compound  symmetry  theory  remark  result
NbIr$_{8}$  I4/mmm, No. 139  DFT (PBEsol)  -  unit cell volume 257.9 Å³; number of atoms in the cell 18
RuGe  Pm$\bar{3}$m, No. 221  DFT (PBE)  -  unit cell volume (Z = 1) 27.96 Å³
NaGeAsTe3  P3m1  r2SCAN+rVV10  -  unit cell volume 166.0 Å³; number of atoms in the cell 6; volume per atom 27.66 Å³
Zr$_{3}$Pd$_{2}$Si$_{4}$  C2/m, No. 12  PET-OMat-S (machine-learned potential)  -  unit cell volume 303.7 Å³; number of formula units Z 2
BiPS  P1, No. 1  PET-MAD-S 1.6+D3(BJ) (machine-learned potential)  doubtful: the cells may differ in a second way, such as a distortion that only some of them made, so their differences needn't come from the stated change  unit cell volume 153.3 Å³; number of atoms in the cell 6; volume per atom 25.54 Å³
AuCuBr$_{2}$  P$\bar{4}$m2, No. 115  PBE+D3(BJ)  -  unit cell volume (4 atoms) 92.33 Å³
Y$_{2}$Zn$_{3}$Al  Cm, No. 8  DFT-LDA  -  unit cell volume 225.1 Å³; number of atoms in the cell 12
D022 VNi$_{3}$  I4/mmm, No. 139  r2SCAN-L  -  unit cell volume (8 atoms) 88.72 Å³
ScV$_{2}$B$_{6}$  P6$_{3}$/mmc, No. 194  OFR2  -  unit cell volume 151.3 Å³; number of formula units Z 2
Tl$_{2}$Hg$_{2}$Se$_{3}$S  P1, No. 1  r2SCAN+rVV10  -  unit cell volume 232.8 Å³; number of atoms in the cell 8
Rb$_{2}$PBr$_{5}$  I4mm, No. 107  PET-OMat-S (machine-learned potential)  -  unit cell volume 611.1 Å³; number of atoms in the cell 16; volume per atom 38.19 Å³
InBi  Fm$\bar{3}$m, No. 225  r2SCAN meta-GGA  -  unit cell volume (Z = 4) 245.2 Å³; volume per atom 30.65 Å³
Zr$_{2}$PPo  R$\bar{3}$m, No. 166  DFT (PBEsol)  -  unit cell volume (hexagonal axes) 264.6 Å³; number of formula units Z 3; volume per atom 22.05 Å³
Rh$_{2}$PdZn$_{3}$  P4/mmm, No. 123  HSE06 hybrid DFT  -  unit cell volume 81.76 Å³; number of atoms in the cell 6
Li14Pt5B10C10  P3m1  r2SCAN+D4  -  unit cell volume 350.2 Å³; number of formula units Z 1; volume per atom 8.980 Å³
TiMoSi  Ima2, No. 46  DFT-LDA  -  unit cell volume 171.5 Å³; number of formula units Z 4
MgRuB$_{2}$  Pnma, No. 62  r2SCAN meta-GGA  -  unit cell volume (16 atoms) 174.1 Å³
Hg$_{5}$Se$_{4}$Te  R3m, No. 160  DFT-LDA  -  unit cell volume (hexagonal axes) 877.8 Å³; number of formula units Z 3
Hf$_{3}$Se$_{2}$  I4/mmm, No. 139  rVV10  -  unit cell volume (Z = 2) 219.9 Å³; volume per atom 21.99 Å³
BeMoO$_{4}$  I$\bar{4}$, No. 82  r2SCAN meta-GGA  -  unit cell volume (Z = 2) 230.0 Å³; volume per atom 19.17 Å³
Bi2ZrO5  Pnma  r2SCANh  -  unit cell volume 425.0 Å³; number of formula units Z 4; volume per atom 13.28 Å³
RuCoAl$_{2}$  P4/mmm, No. 123  DFT (PBEsol)  -  unit cell volume 49.15 Å³; number of atoms in the cell 4; volume per atom 12.29 Å³
CsLiBeTe$_{2}$  Cmme, No. 67  r2SCAN+rVV10  -  unit cell volume 588.4 Å³; number of formula units Z 4
La$_{3}$SnN$_{2}$  I4/mmm, No. 139  DFT (PBEsol)  -  unit cell volume 285.3 Å³; number of formula units Z 2; volume per atom 23.78 Å³